Sr6Te5 in C2/m was studied in r2SCAN+rVV10, where its G equals 19.8 GPa, its Young's modulus (Y) equals 49.0 GPa, its Poisson's ratio (μ) equals 0.24, its theoretical density equals 4.45 g/cm3, its bulk modulus B equals 30.9 GPa and its universal anisotropy equals 0.61.
tetragonal RuPd₃Al₄ in P4/mmm was studied in DFT (r2SCAN), where its G equals 79.3 GPa, its Young's modulus (Y) equals 208 GPa, its Poisson's ratio (μ) equals 0.31, its theoretical density equals 7.86 g/cm3, its bulk modulus B equals 182 GPa and its universal anisotropy equals 0.44.